DFT results

We ran the study of adsorption in HSE06+D4 (starting from r2SCAN's structures) on the orthorhombic BaCaTi2O6 (010) surface (space group Amm2, no. 38) and found that its adsorption energy of H by HSE06+D4 is 0.54 eV.